Simulation summary

When ScO (P63/m) is calculated with r2SCAN, the unscreened plasma frequency is 2.05 eV, the √⟨v_F²⟩ is 4.27 ×10⁵ m/s, the ρ_0λ product is 50.5 ×10⁻¹⁶ Ω m², the minimum plasma frequency is 0.89 eV, the maximum plasma frequency is 3.32 eV and the resistivity–mean free path product along the best axis is 19.3 ×10⁻¹⁶ Ω m².